DFT results

| formula | symmetry | case | method | remark | result |
|---|---|---|---|---|---|
| HfNb2Au | P4mm, tetragonal | - | r²SCAN | - | reflectance (450 nm) 51 %; reflectance (550 nm) 56 %; reflectance (633 nm) 60 %; reflectance (650 nm) 61 % |
| YCrS3 | Pnma, orthorhombic | at a temperature of 600 K | r²SCAN | - | frequency below which heat is carried in 100 nm grains (50%) 74 cm-1; frequency below which heat is carried in 100 nm grains (90%) 245 cm-1 |
| Ta4Ru5Zn | P4/mmm | - | r²SCAN | - | magnetic moment 0.1 μB per atom |
| AgMg2GaSe4 | I-42m, tetragonal | free holes | HSE06 with spin–orbit coupling | - | Seebeck coefficient at 900 K (doping 1e+18 per cm³) 770 μV/K; Seebeck coefficient at 900 K (doping 1e+19 per cm³) 571 μV/K; Seebeck coefficient at 900 K (doping 1e+20 per cm³) 375 μV/K; Seebeck coefficient at 900 K (doping 1e+21 per cm³) 188 μV/K |
| Mg2Ag6Ga3 | P-1 | - | r²SCAN | - | magnetic moment 0.0 μB per atom |
| BaSrLi4 | Immm | - | PBEsol | - | density of states within about 0.2 eV of the Fermi level 0.738 states/eV per atom; shear modulus (Hill average) 6.93 GPa; Young's modulus (Hill average) 17.48 GPa; Poisson's ratio (Hill average) 0.261; longitudinal speed of sound in a polycrystal 3.245 km/s; transverse speed of sound in a polycrystal 1.845 km/s |
| Y2Cu4As5 | I4/mmm, tetragonal | - | PET-OMAD-S (machine-learned potential) | - | formation energy -0.6 eV per atom |
| Zr4AlC2(011) | Cmcm, orthorhombic | - | r²SCAN | - | surface energy 2.0 J/m² |
| LaAuTe2 | Pnnm, orthorhombic | - | PBEsol | - | formation energy -0.9 eV per atom |
| In2C | I-4m2 | - | r²SCAN | - | magnetic moment 0.0 μB per atom |
| ordered Mg0.25Cd0.75Te | Amm2, orthorhombic | Cd-on-Te antisite defect, Wyck. 4d, x/a = 0, y/b = 0.25, z/c = 0.88 | r2SCAN+rVV10 with HSE06 band edges | further charges may be stable | unpaired electrons (charge +2) 0.00; unpaired electrons (charge 0) 0.00; unpaired electrons (charge -1) 1 |
| C3H3BrN2S3 | P2_1/m, monoclinic | ε_biax = -1.5% in the (001) plane | r2SCAN+D3(BJ) | - | calculated smallest direct gap 1.692 eV |